Computed values

## PuHBr4 (P-1, no. 2)
r2SCAN+rVV10 results
effective valence band density of states (300 K): 1.7e+21 per cm³
VB1–VB2 splitting in the spin channel of the VBM: 0.00 eV
depth of the opposite-spin valence-band top below the VBM: 1.71 eV

## Cs2PbV3F12 (C2/m, no. 12)
r2SCAN+U results
effective valence band density of states (300 K): 2.9e+20 per cm³
VB1–VB2 splitting in the spin channel of the VBM: 0.10 eV

## Ba3GdFe2O9 (P3m1, no. 156)
r2SCAN+U results
effective valence band density of states (300 K): 3.3e+20 per cm³
VB1–VB2 splitting in the spin channel of the VBM: 0.06 eV
depth of the opposite-spin valence-band top below the VBM: 0.71 eV

## NaCr3V2Se8 (C2/m, no. 12)
r2SCAN meta-GGA results
effective valence band density of states (300 K): 1e+20 per cm³
VB1–VB2 splitting in the spin channel of the VBM: 0.00 eV
depth of the opposite-spin valence-band top below the VBM: 0.28 eV

## Li4GdBiO6 (C2)
r2SCAN meta-GGA results
effective valence band density of states (300 K): 2.2e+20 per cm³
VB1–VB2 splitting in the spin channel of the VBM: 0.08 eV
depth of the opposite-spin valence-band top below the VBM: 0.16 eV

## PbMn(SeO4)2 (R32, no. 155)
r2SCAN+U results
effective valence band density of states (300 K): 3.3e+20 per cm³
VB1–VB2 splitting in the spin channel of the VBM: 0.08 eV
depth of the opposite-spin valence-band top below the VBM: 0.94 eV

## Bi2MnF12 (P1, no. 1)
r2SCAN+U results
effective valence band density of states (300 K): 1.2e+21 per cm³
VB1–VB2 splitting in the spin channel of the VBM: 0.05 eV
depth of the opposite-spin valence-band top below the VBM: 0.04 eV